Computed values

r2SCAN+rVV10 predicts that Ta3SeI4Br3 [P3m1] has an exfoliation energy of 17.2 meV/Å², an exfoliation energy of 75 meV/atom, a layer step in vacuum level of 0.62 eV and a layer thickness between outermost nuclei of 3.59 Å.
DFT (r2SCAN) gives Mg23Nd6C [Fm-3m, #225] an electrons per atom (filled shells, Nd 5d) of 2.7, a band centre from the Fermi level (filled shells, Nd 5d) of -1.25 eV, an electrons per atom (filled shells, C 2p) of 3.2 and a band centre from the Fermi level (filled shells, C 2p) of -1.89 eV.
DFT (r2SCAN) predicts that Zn7Cr [Fm-3m, #225] has a reflectance (450 nm) of 71 %, a reflectance (550 nm) of 70 %, a reflectance (633 nm) of 73 % and a reflectance (650 nm) of 73 %.
r2SCAN+U gives SnV(PO4)2 [P21/m] a bulk over shear modulus of 1.15, a longitudinal sound speed of 5.33 km/s, a transverse sound speed of 3.38 km/s, a mean sound speed of 3.72 km/s, a Debye temperature of 484 K and a minimum lattice thermal conductivity of 1.3 W/(m K).